DFT results

Calculations on Ga2Al2NAs3 [No. 25] with HSE06 hybrid DFT yield a density of 4.675 g/cm³, a mean distance to the nearest neighbour of 2.279 Å, a lattice constant a of 3.784 Å, a lattice constant b of 3.840 Å, a lattice constant c of 10.57 Å and a mean distance from the N site to its 4 nearest neighbours of 2.090 Å.
With r2SCAN+rVV10, we obtain for a (211)-oriented ZrAsS surface [No. 129] a work function of 4.85 eV.
With r2SCAN+D3(BJ), we obtain for an atomically thin sheet of YBr3 [No. 148] (3-layer stack) a cleavage energy of 0.17 J/m².
Calculations on Tl4Br3F2 [No. 12] with r2SCAN+rVV10 yield a volume of 27.5 Å³ per atom.
Calculations on ZnHgTe2 [No. 160] (T = 300 K) with r2SCAN+rVV10 yield a lattice thermal conductivity within one 100 nm grain (a) of 1.3 W/(m K), a lattice thermal conductivity within one 100 nm grain (b) of 1.3 W/(m K) and a lattice thermal conductivity within one 100 nm grain (c) of 0.66 W/(m K).
Calculations on NpCr2K3S6 [No. 12] with r2SCAN meta-GGA yield a cohesive energy of 4.07 eV/atom and a density of 3.99 g/cm³.
With r2SCAN+U, we obtain for CoGaRhO4 [P4122] a mean electron mass of 0.80 electron masses.
Calculations on SrS3 [No. 113] with BEEF-vdW yield a volume of 23.4 Å³ per atom.
With r2SCAN meta-GGA, we obtain for ZrYBa2O6 [No. 12] an energy of formation of -3.28 eV per atom.
Calculations on Cl_O in wolframite-type MoMgO4 (Wyckoff position 4g (0.28, 0.39, 0.06), chemical potential limit giving the lowest defect formation energy) with r2SCAN with HSE06 band edges (remark: further charges may be stable) yield a formation energy with Fermi level in mid gap of 0.65 eV.
Calculations on an orthorhombic Pd3Te2(010)/tetragonal BaTiO3(100) junction with r2SCAN+rVV10 yield a shortest distance across of 2.32 Å and an interface dipole of -0.0652 eV.
With r2SCAN meta-GGA, we obtain for GaCd2CuS4 [No. 8] a hole mass (along b) of 0.36 m_e, a hole mass (along c) of 2.9 m_e and a hole mass (normal to the bc plane) of 28 m_e.
Calculations on V_Sn in SnGa4Sb2Se [No. 121] with r2SCAN+rVV10 with HSE06 band edges yield a transition level above valence band (0/-1) of 0.00 eV, a transition level below conduction band (0/-1) of 0.67 eV, a transition level above valence band (-1/-2) of 0.32 eV and a transition level below conduction band (-1/-2) of 0.35 eV.
Calculations on Ga3RhCa3 [No. 12] with r2SCAN meta-GGA yield an interband ε2 (3 eV) of 6.5 and an interband ε2 (5 eV) of 5.1.
Calculations on TiScAs2 [No. 166] with r2SCAN meta-GGA yield a unscreened plasma energy of free electrons of 3.76 eV, a least unscreened plasma energy over polarisations of 3.57 eV, a lowest plasmon of 8.44 eV, a sunlight absorbed by an opaque piece of 54 %, a daylight through a 10 nm film of 32 % and a width of hyperbolic range of 0.00 eV.
Calculations on RbK3(SeO3)2 [P-3] with r2SCAN meta-GGA yield a mean Bader charge (Rb) of 0.86 e, a mean Bader charge (K) of 0.87 e, a mean Bader charge (Se) of 1.93 e and a mean Bader charge (O) of -1.22 e.
With r2SCAN meta-GGA, we obtain for TlSb4F13 [No. 82] a field gradient Vzz (Tl) of -9.39 ×10²¹ V/m², a field gradient's asymmetry (Tl) of 0.00, a field gradient Vzz (Sb) of -37.0 ×10²¹ V/m², a field gradient's asymmetry (Sb) of 0.12, a quadrupole coupling size (Sb) of 486 MHz and a highest NQR line (Sb) of 145 MHz.
With r2SCAN meta-GGA, we obtain for Ir5Ta3Sc2 [No. 123] a density of 16.40 g/cm³, an energy above competing phases of 78 meV/atom, a cohesive energy of 7.52 eV/atom and a states at Fermi level of 0.62 per eV per atom.
Experiment gives InSe (phase not stated) a density of 5.55 g/cm³. With r2SCAN+rVV10, we obtain for InSe [No. 186] a density of 5.45 g/cm³, an energy above competing phases of -41 meV/atom and a cohesive energy of 3.33 eV/atom.
Calculations on p-type conduction in Al2Sr3Ge2 [No. 71] with HSE06+SOC yield a Seebeck coefficient at 300 K (doping 1e+18 per cm³) of -1 μV/K, a Seebeck coefficient at 300 K (doping 1e+19 per cm³) of -1 μV/K and a Seebeck coefficient at 300 K (doping 1e+20 per cm³) of -2 μV/K.
With r2SCAN meta-GGA, we obtain for a (100)-oriented orthorhombic NiYO3 surface (terminated by 2 O, with Y beneath) an outer atoms move out from slab middle (O) of -0.18 Å.
Calculations on a film of cubic GaN(111)A on orthorhombic AgCd2GaS4(110) with r2SCAN+rVV10 with HSE06 band edges yield a valence offset (film less substrate) of -0.0268 eV and a conduction offset (film less substrate) of 0.751 eV.
With r2SCAN+rVV10, we obtain for IrSnS4 [No. 10] an exfoliation energy of 24.1 meV/Å², an exfoliation energy of 92 meV/atom, an exfoliation energy from a better stacking of 29.2 meV/Å², a layer states at Fermi level of 0.53 per eV per atom and a layer work function of 6.48 eV.
With DD-r2SCANH with spin-orbit coupling, we obtain for InMg2AgS4 [No. 31] a calculated band gap of 3.61 eV.
Calculations on Cu2C2N3H2Cl2 [No. 74] with r2SCAN meta-GGA yield an absorption of a small sphere in water (400 to 700 nm) of 0.88 μm²/μm³ and an absorption of a small sphere in water (700 to 1350 nm) of 4.6 μm²/μm³.
Calculations on the (111) surface of Ni [Fm-3m] (10.0 Å film) with DFT-LDA yield a net moment of 0.64 μB per atom.
Calculations on V2MoAl [P4/mmm] with r2SCAN meta-GGA yield a mean Bader basin volume (V) of 12.4 Å³, a mean Bader basin volume (Mo) of 18.7 Å³ and a mean Bader basin volume (Al) of 14.7 Å³.
With r2SCAN meta-GGA, we obtain for a (113)-oriented Nb4Sr4O11 surface [No. 123] a surface energy of 1.21 J/m².
Calculations on LaRuGa [Pnma] with r2SCAN meta-GGA yield a volume of 20.6 Å³ per atom.
Calculations on wolframite-type NiMoO4 [P2/c] (-1% biaxial strain in the (010) plane) with MACE-MPA-0 (machine-learned potential) (remark: not the ground state) yield a volume of 11.0 Å³ per atom.
Calculations on Ni_Mg in double perovskite MgLa2GeO6 with HSE06 hybrid DFT yield a transition level above valence band (+2/+1) of 0.93 eV, a transition level below conduction band (+2/+1) of 5.07 eV, a transition level above valence band (+1/0) of 0.95 eV, a transition level below conduction band (+1/0) of 5.04 eV, a transition level above valence band (0/-1) of 5.18 eV and a transition level below conduction band (0/-1) of 0.81 eV.
With r2SCAN+rVV10, we obtain for Bi3NiSr [No. 31] a reflectance (450 nm) of 55 %, a reflectance (550 nm) of 56 %, a reflectance (633 nm) of 59 % and a reflectance (650 nm) of 59 %.